monoclinic ordered Si0.5Sn0.5 (Cm) by MACE-MPA-0+D3(BJ) (machine-learned potential) => cell volume 422.4 Å³, number of atoms in the cell 16
PrCoGa (Pnma) by r²SCAN => volume of the unit cell 238.0 Å³, number of formula units Z 4
tetragonal Co2Cu (I4/mmm) by GGA-PBE => unit cell volume 67.79 Å³, number of formula units Z 2
ternary skutterudite Co2Sn3Se3 by r²SCAN => volume of the conventional unit cell (hexagonal axes, Z = 12) 1993 Å³, volume per atom 20.76 Å³
triclinic Y3CuO6 (P-1) by r2SCANh => cell volume V 127.8 Å³, number of formula units Z 1
orthorhombic MnRu3 (Imm2) by r²SCAN => cell volume (8 atoms) 107.2 Å³
VNbCP (R3m) by GGA-PBE => cell volume V (hexagonal axes) 151.4 Å³, number of atoms in the cell 12, volume per atom 12.61 Å³
TiAl (R-3m) by GGA-PBEsol => volume of the unit cell (hexagonal axes) 198.5 Å³, number of formula units Z 6
monoclinic Rb2K2ZrPo4 (P2_1/c) by r²SCAN => cell volume (Z = 4) 1705 Å³
tetragonal SrCaZrTiO6 (P-42c) by r2SCAN+D3(BJ)-ATM => unit cell volume 249.1 Å³, number of atoms in the cell 20
Li2BaSiSe4 (I-42m) by r²SCAN => volume of the conventional unit cell 405.1 Å³, number of formula units Z 2
trigonal MgCdTe2 (P3m1) by GGA-PBEsol => unit cell volume 136.7 Å³, number of formula units Z 1
PbMgF6 (R-3) by r²SCAN => volume of the unit cell (hexagonal axes) 329.3 Å³, number of atoms in the cell 24
trigonal Nb4Si2CN (P-3m1) by RPBE => unit-cell volume 113.7 Å³, number of formula units Z 1
beta-GaSe (P63/mmc) by DFT-LDA => unit cell volume 188.9 Å³, number of formula units Z 4
hexagonal BaCuGe (P-6m2) by PET-OMat-S (machine-learned potential) => conventional cell volume (Z = 1) 79.72 Å³, volume per atom 26.57 Å³
hexagonal Tm2Mn12InSn11 (P-6m2) by GGA-PBE => unit cell volume (Z = 1) 461.2 Å³, volume per atom 17.74 Å³
tetragonal CsSrP (P4/nmm) by r²SCAN => conventional cell volume 234.4 Å³, number of atoms in the cell 6, volume per atom 39.07 Å³
tetragonal GeTe3 (P4/mmm) by SCAN => unit cell volume 117.0 Å³, number of formula units Z 1
orthorhombic LaFe2Co2B (Cmm2) by r²SCAN => volume of the conventional unit cell 327.1 Å³, number of atoms in the cell 24
monoclinic MgCdPb2O4 (Pm) by MACE-MPA-0 (machine-learned potential) => unit-cell volume 158.2 Å³, number of formula units Z 1
monoclinic LiAgGa2S4 (Pc) by r²SCAN => volume of the conventional unit cell 333.4 Å³, number of formula units Z 2, volume per atom 20.84 Å³
Rh2NiAl4 (R-3m) by SevenNet-l3i5 (machine-learned potential) => unit cell volume (hexagonal axes) 304.5 Å³, number of atoms in the cell 21, volume per atom 14.50 Å³
monoclinic CaPbHfTiO6 (Pm) by r²SCAN (remark: doubtful: the cell's symmetry or starting geometry may have kept it from a lower structure) => unit cell volume (10 atoms) 131.4 Å³